Calculated properties

| compound | symmetry | theory | remark | net magnetic moment [μB/formula unit] |
|---|---|---|---|---|
| KFe6Au4 | Fddd, #70 | DFT (PBE) | another spin order may be lower | 17.19 |
| ZrRu2O5 | Cmcm, #63 | DFT (r2SCAN) | the magnetic order is undecided | 0.00 |
| Sc6FeSb2 | P-62m | DFT (PBE) | - | 0.00 |
| Fe5Co | P2/m, #10 | DFT (r2SCAN) | - | 15.04 |
| double perovskite La2CoFeO6 | R-3, #148 | r2SCAN+rVV10 | - | 5.0 |
| Y6MgCo2 | Immm, #71 | DFT (r2SCAN) | - | 0.00 |
| NaZn2(HPO4)(PO4) | P-1 | r2SCAN+rVV10 | - | 0.00 |
| CuV3Se6 | P-1, #2 | DFT (r2SCAN) | - | 4.1 |